Calculated properties

At the rev-vdW-DF2 level, MoReTe$_{4}$ (No. 59) shows a conventional cell volume (Z = 2) of 307.3 Å³.
At the CHGNet 0.3.0 (machine-learned potential) level, Cd2SSe (P-4m2) shows a conventional cell volume of 111.8 Å³ and a number of formula units Z of 1.
At the r²SCAN+U level, Sr2CoHfO6 (Fm-3m) shows a conventional cell volume of 481.6 Å³ and a number of atoms in the cell of 40.
At the PET-MAD-S 1.6+D3(BJ) (machine-learned potential) level, HfRuI$_{6}$ (No. 162) shows a conventional cell volume of 278.5 Å³ and a number of formula units Z of 1.
According to r2SCAN, Hf$_{4}$Os$_{3}$Ir (No. 229) has a conventional cell volume of 274.2 Å³ and a number of atoms in the cell of 16.
According to HISS+SOC, NiSn$_{2}$ (No. 58) (remark: doubtful: it relaxed to a cell whose proportions differ from the given one's by over 8%) has a conventional cell volume of 120.4 Å³, a number of atoms in the cell of 6 and a volume per atom of 20.07 Å³.
According to LDA, InAsS (No. 11) has a conventional cell volume (Z = 2) of 124.2 Å³.
At the PBEsol level, LiYInP$_{2}$ (No. 47) shows a conventional cell volume of 93.14 Å³ and a number of formula units Z of 1.
According to PBEsol, Li3As (P63/mmc) has a conventional cell volume (Z = 2) of 125.4 Å³.
At the LDA level, Hf$_{2}$CuAs$_{4}$ (No. 115) shows a conventional cell volume (7 atoms) of 122.5 Å³.
According to HSE06, ZnSiAs2 (Pna21) has a conventional cell volume of 347.2 Å³ and a number of formula units Z of 4.
At the r2SCAN level, B2 ScAg (Pm-3m) shows a conventional cell volume (Z = 1) of 39.84 Å³ and a volume per atom of 19.92 Å³.